First-principles data

## MgHgO2 (space group R-3m), Li on Mg's site
HSE results
remark: further charges may be stable
acceptor ionization energy (-1/0): 0.66 eV
(-1/0) CTL below the CBM: 2.55 eV

## orthorhombic perovskite-type CaTiO₃(001) with a Pd(001) overlayer
r2SCAN+rVV10 results
remark: this method failed a lab check: a work of adhesion's change between two substrates
work of separation: 1.23 J/m^2
metal–substrate work of adhesion W_a (not exceeding 2σ_metal): 1.23 J/m^2
wetting angle: 114 °

## NbTe₂Br₂ (space group P-1)
rev-vdW-DF2 results
lowest Γ-point phonon frequency excluding acoustic modes (imaginary reported as negative): 57.07 cm-1

## MgFeSb (space group P4/nmm)
r²SCAN results
net magnetic moment μ: 0.00 μB/atom